Crystal & Symmetry & System & Method & Result & experiment \\
\hline
TiNbCo$_4$ & F$\bar{4}$3m & substitutional gold impurity at the cobalt site, 1 in 16 & LAK & electronic density of states near the Fermi level (within about 0.4 eV) 1.197 states/eV per atom & - \\
KAlSiO$_4$ & I$\bar{4}$ & - & r²SCAN & static k value 5.5 & - \\
Co2VO4 & Imma & - & r2SCAN+U & mass density 5.22 g cm⁻³; formation energy ΔE$_{cp}$ relative to the most competing phases -9 meV/atom & - \\
BaLa2CuO5 & P4/mbm & - & r²SCAN & maximum atomic magnetic moment μ$_{max}$ 0.61 μB; saturation magnetisation μ_0M_s 0.08 T; lowest energy among non-FM spin configurations, referenced to FM 1 meV per magnetic atom & saturation moment per atom = 0.95 μB (La 422-phase, tetragonal P4/mbm, per Cu atom) \\
Rb2AgSbCl6 & Fm-3m & - & HSE06 & mean atomic volume 30.7 Å³ per atom & - \\
NpBC & Cmcm & - & r²SCAN & mass density 11.46 g cm⁻³; formation energy ΔE$_{cp}$ relative to the most competing phases -28 meV/atom; cohesive energy E$_c$ 6.53 eV atom⁻¹; electronic DOS g(E$_F$) 0.26 per eV per atom & - \\
orthorhombic As2CoO6Si & Ima2, orthorhombic & - & r2SCAN+U & calculated smallest direct gap 3.35 eV & - \\
MnFeAsO$_6$ & P$\bar{4}$2$_1$m & - & r²SCAN & mass density 5.46 g cm⁻³; formation energy ΔE$_{cp}$ relative to the most competing phases 25 meV/atom; cohesive energy E$_c$ 4.71 eV atom⁻¹ & - \\